DFT results

When KMgFe2Cl8 (C2/m) is calculated with r²SCAN+U+rVV10, the field gradient Vzz (K) is -1.68 ×10²¹ V/m², the field gradient's asymmetry (K) is 0.13, the quadrupole coupling size (K) is 2.45 MHz, the highest NQR line (K) is 1.23 MHz, the field gradient Vzz (Mg) is -0.43 ×10²¹ V/m² and the field gradient's asymmetry (Mg) is 0.06.